Calculated properties

Calculations on Mg4NiSb (Immm) with r2SCAN yield a density of states at the Fermi energy of 0.42 per eV per atom.
Calculations on Ba2Pd6Bi intermetallic (C2/m) with r2SCAN yield a density of states at the Fermi energy of 0.59 per eV per atom.
Calculations on ZrV4Mo5 intermetallic (P4/mmm) with r2SCAN yield a density of states at the Fermi energy of 0.86 per eV per atom.
Calculations on rhodium bismuth arsenide (Rh3Bi2As2) (P21/c) with r2SCAN yield a density of states at the Fermi energy of 0.61 per eV per atom.
Calculations on LaIn intermetallic (Cmcm) with r2SCAN yield a density of states at the Fermi energy of 0.42 per eV per atom.
Calculations on TmH2 (Fm-3m) with r2SCAN yield a density of states at the Fermi energy of 0.19 per eV per atom.
With r2SCAN, we obtain for ScV2Ru3 intermetallic (P4/mmm) a density of states at the Fermi energy of 0.71 per eV per atom.
Calculations on EuGaSn intermetallic (P63/mmc) with r2SCAN yield a density of states at the Fermi energy of 0.22 per eV per atom.